DFT results

Formula, Symmetry, Method, Remark, Total spin moment per formula unit [μB]
Co3Ge2O5Cl4, Cm, r2SCAN+U+rVV10, the magnetic order is undecided, 9.00